Calculations on Ti3Hf [P63/mmc] with PBEsol+DMFT yield an electronic heat capacity coefficient γ of 11.856 mJ/(mol K²).
With r2SCAN+rVV10, we obtain for non-crystalline Al27.8Si8.1B6.8O35.5N21.8 (remark: a learned potential made the glass) a vibrational entropy at 300 K of 1.43 k_B per atom and a zero-point energy of 102 meV/atom.
Calculations on KNiUS3 [Cmcm] with DFT (r2SCAN) yield an energy above hull of 0.0 meV/atom, a cohesive energy of 4.79 eV/atom, a states at Fermi level of 0.26 per eV per atom, an unenhanced Sommerfeld coefficient of 3.72 mJ/(mol K²), a density of 5.18 g/cm³ and a formation energy with spin-orbit coupling of -1.487 eV/atom.
Calculations on Sr5Mg2Sb5F [Cmcm] with r2SCAN+rVV10 yield an energy above hull of 0.0 meV/atom, a cohesive energy of 3.64 eV/atom, a states at Fermi level of 0.04 per eV per atom, an unenhanced Sommerfeld coefficient of 1.3 mJ/(mol K²), a density of 4.73 g/cm³ and a formation energy with spin-orbit coupling of -1.473 eV/atom.
With DFT (r2SCAN), we obtain for NiAl3 with 12/24 substitution of Al atoms by Bi (remark: it fails the test of stability) a volume change on forming from the elements of -3.93 %, a heat of formation of -0.104 eV/atom and an energy above competing phases of 0.30 eV/atom.
With DFT (r2SCAN), we obtain for UNpFeIr [F-43m] an energy above hull of 10 meV/atom, a cohesive energy of 5.78 eV/atom, a states at Fermi level of 0.49 per eV per atom, an unenhanced Sommerfeld coefficient of 4.60 mJ/(mol K²), a density of 17.75 g/cm³ and a formation energy with spin-orbit coupling of -0.382 eV/atom.
Calculations on La2Mn3Si5 [P-1] with DFT (r2SCAN) yield an energy above hull of 78 meV/atom, a cohesive energy of 4.60 eV/atom, a states at Fermi level of 0.49 per eV per atom, an unenhanced Sommerfeld coefficient of 11.6 mJ/(mol K²) and a density of 5.41 g/cm³.
Calculations on LaFeSi2 [Cmcm] with DFT (r2SCAN) yield an energy above hull of 3 meV/atom, a cohesive energy of 5.06 eV/atom, a states at Fermi level of 0.39 per eV per atom, an unenhanced Sommerfeld coefficient of 3.68 mJ/(mol K²) and a density of 5.60 g/cm³.
Calculations on LaSc3Au2 [Pmc21] with DFT (r2SCAN) yield an energy above hull of 62 meV/atom, a cohesive energy of 4.45 eV/atom, a states at Fermi level of 0.84 per eV per atom, an unenhanced Sommerfeld coefficient of 11.94 mJ/(mol K²), a density of 7.83 g/cm³ and a formation energy with spin-orbit coupling of -0.680 eV/atom.
Calculations on ScHf3Ti2 [P-62m] with DFT (r2SCAN) yield an energy above hull of 49 meV/atom, a cohesive energy of 5.38 eV/atom, a states at Fermi level of 0.62 per eV per atom, an unenhanced Sommerfeld coefficient of 8.76 mJ/(mol K²), a density of 8.87 g/cm³ and a formation energy with spin-orbit coupling of 0.033 eV/atom.
Calculations on V3W3Al [P-1] with DFT (r2SCAN) yield an energy above hull of 111 meV/atom, a cohesive energy of 6.00 eV/atom, a states at Fermi level of 0.84 per eV per atom, an unenhanced Sommerfeld coefficient of 13.79 mJ/(mol K²), a density of 11.84 g/cm³ and a formation energy with spin-orbit coupling of -0.059 eV/atom.
Calculations on CuNiF6 [R-3] with r2SCAN+U yield an isochoric heat capacity (50 K) of 20.0 J/(mol K), an isochoric heat capacity (100 K) of 68.8 J/(mol K), an isochoric heat capacity (200 K) of 134.4 J/(mol K), an isochoric heat capacity (298 K) of 163.2 J/(mol K), an isochoric heat capacity (600 K) of 188.8 J/(mol K) and an isochoric heat capacity (1000 K) of 196.0 J/(mol K).
Calculations on NdNi9Si2 [I41/amd] with DFT (r2SCAN) yield an energy above hull of 0.0 meV/atom, a states at Fermi level of 0.59 per eV per atom, an unenhanced Sommerfeld coefficient of 16.7 mJ/(mol K²) and a density of 8.30 g/cm³.
With DFT (r2SCAN), we obtain for YNi4In [F-43m] an energy above hull of 0.0 meV/atom, a cohesive energy of 4.55 eV/atom, a states at Fermi level of 0.68 per eV per atom, an unenhanced Sommerfeld coefficient of 9.66 mJ/(mol K²) and a density of 8.53 g/cm³.
Calculations on Ca2MgPt3Zn4 [P-4m2] with DFT (r2SCAN) yield an energy above hull of 60 meV/atom, a cohesive energy of 3.56 eV/atom, a states at Fermi level of 0.35 per eV per atom, an unenhanced Sommerfeld coefficient of 8.1 mJ/(mol K²), a density of 8.41 g/cm³ and a formation energy with spin-orbit coupling of -0.656 eV/atom.
Calculations on VPt4SSe9 [P3m1] with PBEsol+DMFT yield an electronic heat capacity coefficient γ of 79.03 mJ/(mol K²).